AgGeSbO5 (space group C2/c, monoclinic), Si-for-Sb substitution (Si_Sb), in the growth that favours it most by r²SCAN with HSE06 band edges (remark: further charges may be stable) -> defect formation energy at mid-gap 2.32 eV
zinc-blende InP (space group F-43m), Zn on In's site, in the growth that favours it most by r²SCAN+rVV10 with HSE06 band edges -> defect formation energy at mid-gap 0.30 eV
SbAs3Se6 (space group P21/m, monoclinic), Te-for-Sb substitution (Te_Sb), in the growth that favours it most by r²SCAN+rVV10 with HSE06 band edges -> defect formation energy at mid-gap 0.27 eV
BaLa2ZnS5 (space group I4/mcm, tetragonal), Li-for-Zn substitution (Li_Zn), in the growth that favours it most by r²SCAN with HSE06 band edges -> defect formation energy at mid-gap -0.07 eV
AgMg2GaS4 (space group I-42m, tetragonal), F-for-S substitution (F_S), in the growth that favours it most by r²SCAN with HSE06 band edges -> defect formation energy at mid-gap 1.70 eV
RhGeTe (space group Pbca, orthorhombic), Rh vacancy (V_Rh), in the growth that favours it most by r²SCAN with HSE06 band edges -> defect formation energy at mid-gap 2.01 eV
BaSc2Te4 (space group Pnma), interstitial Ba, in the growth that favours it most by r²SCAN+rVV10 with HSE06 band edges (remark: further charges may be stable) -> defect formation energy at mid-gap 3.33 eV
ZnBe2Se3 (space group Cc, monoclinic), Se vacancy (V_Se), site 4a at 0.14 0.1 0.39, in the growth that favours it most by r²SCAN with HSE06 band edges (remark: further charges may be stable) -> defect formation energy at mid-gap 2.23 eV
ZnS (space group P3m1, trigonal), Li-for-Zn substitution (Li_Zn), site 1b at 1/3 2/3 0.13, in the growth that favours it most by r²SCAN with HSE06 band edges (remark: further charges may be stable) -> defect formation energy at mid-gap -0.17 eV
Bi5O7(NO3) (space group P21/c, monoclinic), O vacancy (V_O), site 4e at 0.48 0.74 0.72, in equilibrium with the phases into which the crystal would decompose by r²SCAN with HSE06 band edges (remark: further charges may be stable) -> defect formation energy at mid-gap 2.29 eV
HgBeSe2 (space group I-42d, tetragonal), Li-for-Hg substitution (Li_Hg), in the growth that favours it most by r²SCAN with HSE06 band edges (remark: further charges may be stable) -> defect formation energy at mid-gap -0.13 eV
Ga27As26N (space group P1, triclinic), O-for-As substitution (O_As), site 1a at 0.87 0.5 0.22, in the growth that favours it most by r²SCAN with HSE06 band edges (remark: further charges may be stable) -> defect formation energy at mid-gap 1.77 eV